We ran DFT-LDA on SrN2 in I4/mmm and found that its cell volume is 85.96 Å³ and its number of formula units Z is 2.
We ran HISS on cubic Zn2AgLa in No. 216 and found that its unit cell volume (16 atoms) is 345.2 Å³.
We ran r²SCAN+U on MgTi7V7O24(SO4) in P1 and found that its conventional cell volume (44 atoms) is 537.2 Å³ and its volume per atom is 12.21 Å³.
When cubic Ge5C3 in No. 215 is calculated with DFT-LDA, the unit-cell volume is 109.7 Å³, the number of formula units Z is 1 and the volume per atom is 13.71 Å³.
We ran PET-OMat-S (machine-learned potential) on Ti3C2Si in P63/mmc and found that its cell volume V (12 atoms) is 145.3 Å³ and its volume per atom is 12.11 Å³.
We ran r2SCAN meta-GGA on Tm6SbO12 in R-3 and found that its volume of the conventional unit cell (hexagonal axes) is 733.0 Å³ and its number of atoms in the cell is 57.
We ran r2SCAN meta-GGA on trigonal Mg4Sb2O9 in No. 165 and found that its unit cell volume is 323.1 Å³ and its number of atoms in the cell is 30.
When tetragonal Al3GaS4 in No. 121 is calculated with DFT (PBEsol), the unit cell volume is 314.3 Å³, the number of formula units Z is 2 and the volume per atom is 19.64 Å³.
We ran r²SCAN+rVV10 on rhombohedral YTl2RbCl6 in No. 146 and found that its cell volume V (hexagonal axes) is 977.1 Å³ and its number of atoms in the cell is 30.
We ran PET-MAD-S 1.6 (machine-learned potential) on orthorhombic Ti3WTa2 in No. 38 and found that its unit-cell volume is 207.3 Å³, its number of atoms in the cell is 12 and its volume per atom is 17.28 Å³.
When orthorhombic Ni6La12O25 in No. 21 is calculated with r²SCAN+U, the unit cell volume is 1146 Å³ and the number of formula units Z is 2.
When triclinic AlGaMgS3Se in No. 1 is calculated with r2SCAN meta-GGA, the volume of the conventional unit cell (Z = 1) is 160.5 Å³ and the volume per atom is 22.92 Å³.